Simulation summary

Within r2SCAN meta-GGA, Ag1 Au1 Pd2 (Imma, No. 74) is found to have a DOS(E_F) of 0.48 per eV per atom.
Al1 In1 O5 Sn1 (Pnnm, No. 58) was studied in r2SCAN+rVV10, where its V/N equals 14.2 Å3/atom.
Cd7 P32 Si16 W1 Zn8 (I-4, No. 82) was studied in r2SCAN meta-GGA, where its ΔE_f equals -0.29 eV/atom.
Within r2SCAN meta-GGA, AgVO2F2 (P21/m) is found to have a r2SCAN band gap without spin-orbit coupling of 1.31 eV.
Ac4 Br2 Pt1 Rh1 (P2/m, No. 10) was studied in r2SCAN+rVV10, where its Ac–Rh nearest-neighbor distance equals 2.96 Å, its Ac–Pt nearest-neighbor distance equals 3.00 Å and its Ac–Br nearest-neighbor distance equals 3.51 Å.
Conduction-band electrons in Bi1 H1 O6 Se2 (Cc, No. 9) was studied in r2SCAN+SOC, where its 600 K Seebeck coefficient when doped to 1e+18 carriers per cubic centimeter equals -684 μV/K, its 600 K Seebeck coefficient when doped to 1e+19 carriers per cubic centimeter equals -485 μV/K, its 600 K Seebeck coefficient when doped to 1e+20 carriers per cubic centimeter equals -287 μV/K and its 600 K Seebeck coefficient when doped to 1e+21 carriers per cubic centimeter equals -93 μV/K.
Within r2SCAN+rVV10, a disordered solid solution of Si(S1−xSex)2 (x = 0.111) (Ibam, No. 72) is found to have a V/N of 24.8 Å3/atom.
Ta2NbB6 (P6/mmm) was studied in r2SCAN meta-GGA, where its basal-plane ρ_e-ph at 300 K equals 12.49 uOhm cm, its phonon resistivity ρ_ph parallel to c at T = 300 K equals 12.74 uOhm cm, its EPC constant λ equals 1.038 and its electron MFP at 300 K equals 5.613 nm.